1. K2ZnZrO4 [F-43m, no. 216]: SevenNet-0 (machine-learned potential) unit cell volume 724.4 Å³, number of formula units Z 4
2. Ca2LaYCu2Se6 [Pm, no. 6]: HSE06 unit cell volume (12 atoms) 301.1 Å³
3. akimotoite (MgSiO3) [R-3]: B3LYP unit cell volume (hexagonal axes) 266.7 Å³, number of formula units Z 6
4. MgB4 [Pnma]: revPBE+D3 unit cell volume (20 atoms) 171.8 Å³, volume per atom 8.590 Å³
5. ZrRh2Si2 [I4/mmm, no. 139]: r2SCAN unit cell volume (Z = 2) 152.1 Å³
6. Rb3AuPb2Sn2 [Pmmn, no. 59]: r²SCAN+rVV10 unit cell volume 626.7 Å³, number of formula units Z 2
7. Ir2Cu5 [R-3m, no. 166]: PET-OMat-S (machine-learned potential) unit cell volume (hexagonal axes) 271.0 Å³, number of formula units Z 3, volume per atom 12.91 Å³
8. Mn2C [I4/mcm, no. 140]: PET-OMat-S (machine-learned potential) unit cell volume (Z = 4) 102.8 Å³
9. Ba3V4O12 [Cmm2, no. 35]: r²SCAN+U unit cell volume (Z = 2) 505.0 Å³, volume per atom 13.29 Å³
10. KAg3ZrSe3S [R3m, no. 160]: LAK unit cell volume (hexagonal axes) 833.8 Å³, number of formula units Z 3, volume per atom 30.88 Å³
11. PbZnCd2Se2Te2 [Cm, no. 8]: PET-OMAD-S (machine-learned potential) unit cell volume 484.3 Å³, number of formula units Z 2
12. BaGd2Se4 [Pnma]: r²SCAN+rVV10 unit cell volume 818.7 Å³, number of atoms in the cell 28
13. Pd [Fm-3m]: PBEsol unit cell volume 58.08 Å³, number of atoms in the cell 4
14. Rb2LiCoBr6 [P-3m1]: r²SCAN+U+rVV10 unit cell volume (10 atoms) 288.2 Å³
15. Ga4AlAs5 [R3m, no. 160]: PET-MAD-S 1.6 (machine-learned potential) unit cell volume (hexagonal axes) 685.1 Å³, number of formula units Z 3, volume per atom 22.84 Å³
16. Mn2NiPt9 [P-3m1]: PET-OMat-S (machine-learned potential) unit cell volume (Z = 1) 179.2 Å³